Simulation summary

| Compound | Space group | Functional | Result |
|---|---|---|---|
| Lu₂ReTc₃ | No. 194 | DFT (r2SCAN) | unit-cell volume 212.3 Å³; number of atoms in the cell 12; volume per atom 17.69 Å³ |
| WMoSe4 | P-6m2 | PBE+D3(BJ) | unit-cell volume 118.8 Å³; number of formula units Z 1 |
| CdCN2 | R-3m | PET-OMAD-S (machine-learned potential) | unit-cell volume (hexagonal axes) 156.6 Å³; number of atoms in the cell 12 |
| L12 TiPd₃ | - | DFT-PBEsol | unit-cell volume 57.84 Å³; number of atoms in the cell 4; volume per atom 14.46 Å³ |
| Mg2Cr8Pd9Pt4Ag | P4/mmm | DFT (r2SCAN) | unit-cell volume 354.7 Å³; number of formula units Z 1; volume per atom 14.78 Å³ |
| hexagonal HgO | P3121 | r2SCAN+rVV10 | unit-cell volume 96.24 Å³; number of formula units Z 3 |
| Sr₂SbO₂(PO₄) | No. 4 | DFT (r2SCAN) | unit-cell volume (Z = 2) 321.6 Å³ |
| W₃Ru₄Ti | No. 139 | HISS | unit-cell volume 232.4 Å³; number of formula units Z 2 |
| InGa₄As₃Bi₂ | No. 160 | DFT (r2SCAN) | unit-cell volume (hexagonal axes) 825.5 Å³; number of formula units Z 3; volume per atom 27.52 Å³ |
| KSrIrH₆ | No. 216 | AM05+SOC | unit-cell volume (Z = 4) 462.0 Å³ |
| YNi₄In | No. 216 | GAM | unit-cell volume 361.0 Å³; number of atoms in the cell 24; volume per atom 15.04 Å³ |
| AgGaP₂Se₄S₂ | No. 5 | r2SCAN+D3(BJ) | unit-cell volume 450.7 Å³; number of formula units Z 2 |
| BaSrNiWO₆ | No. 216 | hybrid DFT (HSE06) | unit-cell volume (Z = 4) 508.0 Å³; volume per atom 12.70 Å³ |
| Ga2MoO6 | Cmc21 | DFT (r2SCAN) | unit-cell volume 508.7 Å³; number of formula units Z 4 |
| AgPO₃ | No. 14 | DFT (r2SCAN) | unit-cell volume 529.2 Å³; number of formula units Z 8 |
| BeMnAlO₄ | No. 62 | r2SCAN+U | unit-cell volume 245.3 Å³; number of atoms in the cell 28 |
| PtI₂Br | No. 15 | DFT (r2SCAN) | unit-cell volume (32 atoms) 1067 Å³ |
| RbKLa2Te4 | C2/m | PET-OMat-S (machine-learned potential) | unit-cell volume 652.7 Å³; number of formula units Z 2; volume per atom 40.80 Å³ |
| RbBa₂AgBr₆ | No. 146 | DFT (r2SCAN) | unit-cell volume (hexagonal axes, Z = 3) 1197 Å³; volume per atom 39.91 Å³ |
| Au₈In₂Ge | No. 71 | DFT (r2SCAN) | unit-cell volume 420.0 Å³; number of atoms in the cell 22 |
| Cs₂RbPb₃I₉ | No. 164 | DFT (r2SCAN) | unit-cell volume (Z = 1) 761.9 Å³ |
| Dy₆FeTe₂ | No. 189 | r2SCAN+rVV10 | unit-cell volume 235.7 Å³; number of atoms in the cell 9 |
| MgTlSb | No. 62 | r2SCAN+rVV10 | unit-cell volume 338.8 Å³; number of formula units Z 4; volume per atom 28.23 Å³ |
| MgMo6Te6 | C2/m | r2SCAN+rVV10 | unit-cell volume (26 atoms) 656.8 Å³ |
| Ti₄V₃Mn₅ | No. 38 | DFT-PBE | unit-cell volume 322.8 Å³; number of formula units Z 2 |
| Ga2AlPAs2 | I-4m2 | PBE+D4 | unit-cell volume 263.7 Å³; number of formula units Z 2; volume per atom 21.98 Å³ |
| NaLiCl₂ | No. 118 | r2SCAN+rVV10 | unit-cell volume 162.6 Å³; number of formula units Z 2; volume per atom 20.33 Å³ |
| LiCo₄GaO₈ | No. 166 | r2SCAN+U | unit-cell volume (hexagonal axes, Z = 6) 767.8 Å³; volume per atom 9.140 Å³ |
| LaCdIn | No. 186 | PET-MAD-S 1.6 (machine-learned potential) | unit-cell volume (6 atoms) 165.2 Å³; volume per atom 27.54 Å³ |
| kesterite-type Cu₂ZnSiS₄ | - | hybrid DFT (HSE06) | unit-cell volume 293.1 Å³; number of atoms in the cell 16 |
| CuO2 | P42/mnm | rev-vdW-DF2 | unit-cell volume 57.58 Å³; number of formula units Z 2 |
| Cs₂LiNiF₆ | No. 12 | r2SCAN+U | unit-cell volume (20 atoms) 332.2 Å³; volume per atom 16.61 Å³ |